Calculated properties

Task: estimate the HSE06 result for LiCuTe in P4/nmm, tetragonal.
Answer: volume of the conventional unit cell 115.9 Å³ and number of atoms in the cell 6

Q: What does r²SCAN give for Ag₂AlGaTe₄ in I-4, tetragonal?
A: The volume of the conventional unit cell is 490.5 Å³ and the number of formula units Z is 2.

Task: estimate the PBE result for hcp elemental magnesium.
Answer: volume of the conventional unit cell (2 atoms) 45.64 Å³

Q: What does PBEsol give for InCuO in C2/m?
A: The volume of the conventional unit cell is 393.5 Å³ and the number of atoms in the cell is 24.

Q: What does PBEsol give for Mo₄AlPt₃ in Amm2, orthorhombic?
A: The volume of the conventional unit cell is 238.7 Å³ and the number of formula units Z is 2.

Q: What does PBEsol give for Ta₂CrRuN₂ in P4mm, tetragonal?
A: The volume of the conventional unit cell is 67.73 Å³ and the number of atoms in the cell is 6.

Q: What does r2SCAN+rVV10 give for FrRbCu₂Te₂ in C2/m, monoclinic?
A: The volume of the conventional unit cell (12 atoms) is 384.4 Å³.

Task: estimate the r²SCAN result for Si₂GeO₆ in Cc, monoclinic.
Answer: volume of the conventional unit cell (36 atoms) 465.9 Å³ and volume per atom 12.94 Å³